Within DFT-r2SCAN, Ti2FeNi (Fm-3m) is found to have a cell volume V (16 atoms) of 213.6 Å³. In3GaAlP5 (R3m) was studied in GFN1-xTB (tight binding), where its unit cell volume (hexagonal axes, 30 atoms) equals 735.6 Å³. Within PET-MAD-S 1.6 (machine-learned potential), Cd5S3Se2 (R3m) is found to have a volume of the unit cell (hexagonal axes) of 801.0 Å³ and a number of formula units Z of 3. La4Ag3Zn (Pmm2) was studied in DFT-r2SCAN, where its cell volume V equals 226.9 Å³, its number of atoms in the cell equals 8 and its volume per atom equals 28.36 Å³. Within DFT-r2SCAN, GaSiBO5 (C2/c) is found to have a unit cell volume of 743.0 Å³ and a number of atoms in the cell of 64. Within DFT (LDA), NaCl-type strontium sulfide is found to have a unit-cell volume (Z = 4) of 207.9 Å³. SrAl4 (I4/mmm) was studied in SevenNet-0 (machine-learned potential), where its unit cell volume (10 atoms) equals 223.5 Å³. KVMoF6 (P42/mmc) was studied in r²SCAN+U, where its volume of the unit cell (Z = 2) equals 282.2 Å³. Within DFT (LDA), Rb2LiOCl (P4/mmm) is found to have a unit-cell volume (5 atoms) of 111.0 Å³ and a volume per atom of 22.19 Å³. Within r²SCAN+U, NiCr3(OH)6Cl2 (R-3m) is found to have a unit cell volume (hexagonal axes, 54 atoms) of 608.0 Å³. CaZn2NSb (Pmmm) was studied in SevenNet-0 (machine-learned potential), where its cell volume (Z = 1) equals 92.52 Å³. Within LAK, NaCl-type cesium iodide is found to have a volume of the unit cell (8 atoms) of 466.8 Å³.